Calculated properties

C15 LaIr$_2$ by PBEsol -> unit cell volume 445.7 Å³, number of atoms in the cell 24
monoclinic Ge6 Si5 Sn1 [Pm, monoclinic] by PBEsol -> unit cell volume (Z = 1) 268.0 Å³
orthorhombic As1 Ga2 N1 [Pmn2$_1$, orthorhombic] by PET-OMat-S (machine-learned potential) -> unit cell volume (8 atoms) 135.1 Å³, volume per atom 16.88 Å³
trigonal Cd1 Hg3 S4 [P3$_1$21, trigonal] by r2SCAN -> unit cell volume 565.0 Å³, number of formula units Z 3
CdBe2S2Se [C222] by PET-OMat-S+D3(BJ) (machine-learned potential) -> unit cell volume 198.7 Å³, number of formula units Z 2
θ-Al$_2$Cu [I4/mcm, tetragonal] by PET-OMat-S (machine-learned potential) -> unit cell volume (Z = 4) 178.5 Å³, volume per atom 14.87 Å³
trigonal Be1 Cd1 S1 Se1 [P3m1, trigonal] by PBEsol -> unit cell volume 82.20 Å³, number of formula units Z 1
diyttrium carbide electride [R-3m, rhombohedral] by r²SCAN+D4 -> unit cell volume (hexagonal axes, 9 atoms) 206.9 Å³
rhombohedral magnesium hafnate (MgHfO$_3$) [R-3, rhombohedral] by SevenNet-l3i5 (machine-learned potential) -> unit cell volume (hexagonal axes) 351.8 Å³, number of atoms in the cell 30
monoclinic C4 Sc1 Y5 [C2/m, monoclinic] by PBEsol -> unit cell volume (Z = 2) 390.3 Å³
rhombohedral Ge2 Pt1 Sr1 [R-3m, rhombohedral] by PBEsol -> unit cell volume (hexagonal axes, 12 atoms) 254.8 Å³, volume per atom 21.23 Å³
monoclinic Cd1 Hg4 Se2 Te4 Zn1 [C2, monoclinic] by MACE-MPA-0+D3(BJ) (machine-learned potential) (remark: doubtful: it relaxed to a cell whose proportions differ from the given one's by over 8%) -> unit cell volume (24 atoms) 689.4 Å³
tetragonal In1 O4 Zn3 [I-42m, tetragonal] by PBEsol -> unit cell volume (Z = 2) 207.7 Å³
tetragonal Ca1 I2 O2 Zr1 [P4mm, tetragonal] by PBE+D3(BJ) -> unit cell volume (6 atoms) 131.8 Å³
hexagonal Y1 Zn6 Zr1 [P-6m2, hexagonal] by r2SCAN -> unit cell volume (Z = 1) 136.4 Å³
cubic Ga1 Mn1 Ni2 [Fm-3m, cubic] by MACE-MPA-0 (machine-learned potential) -> unit cell volume (16 atoms) 197.0 Å³
Zn4GeSi3As8 [P-4] by MACE-MPA-0+D3(BJ) (machine-learned potential) -> unit cell volume 348.5 Å³, number of formula units Z 1, volume per atom 21.78 Å³
monoclinic aluminum phosphate (AlPO$_4$) [Cm, monoclinic] by PBE -> unit cell volume (36 atoms) 685.1 Å³
D022 NbAl3 [I4/mmm] by PBE -> unit cell volume 128.1 Å³, number of formula units Z 2, volume per atom 16.01 Å³
monoclinic Cu2 Ir2 Pt1 [C2/m, monoclinic] by mBEEF -> unit cell volume (10 atoms) 130.7 Å³
tetragonal Au2 La1 Si2 [I4/mmm, tetragonal] by SOGGA -> unit cell volume 193.5 Å³, number of formula units Z 2
NaAg2AlCl6 [R3] by PBEsol -> unit cell volume (hexagonal axes) 657.3 Å³, number of atoms in the cell 30
rhombohedral Al1 Ga1 In2 N4 [R3m, rhombohedral] by PBE+D3(BJ) -> unit cell volume (hexagonal axes) 322.5 Å³, number of formula units Z 3, volume per atom 13.44 Å³
orthorhombic Cd3 Se3 Te1 Zn1 [Pmm2, orthorhombic] by r2SCAN -> unit cell volume 228.8 Å³, number of formula units Z 1, volume per atom 28.60 Å³
cubic Ir1 Mg1 Rh6 [Fm-3m, cubic] by r2SCAN -> unit cell volume 444.8 Å³, number of atoms in the cell 32
orthorhombic Mn3 Ni2 O8 [Pmn2$_1$, orthorhombic] by r²SCAN+U -> unit cell volume 259.5 Å³, number of atoms in the cell 26
monoclinic In1 S1 Se2 Y1 [Cm, monoclinic] by r²SCAN+D3(BJ) -> unit cell volume (20 atoms) 550.3 Å³
MnPt2 [Immm] by r2SCAN (remark: not the ground state) -> unit cell volume 90.45 Å³, number of formula units Z 2
orthorhombic Al1 Bi2 Na1 Rb2 [Ibam, orthorhombic] by r²SCAN+rVV10 -> unit cell volume (Z = 4) 861.6 Å³
cubic H6 Ir1 K1 Sr1 [F-43m, cubic] by SevenNet-l3i5 (machine-learned potential) -> unit cell volume (36 atoms) 467.5 Å³
Sr2ZrTiO6 [P4mm] by SevenNet-0 (machine-learned potential) -> unit cell volume 137.8 Å³, number of formula units Z 1, volume per atom 13.78 Å³
monoclinic C2 Ge2 Si3 Sn1 [Cm, monoclinic] by LDA -> unit cell volume (16 atoms) 252.5 Å³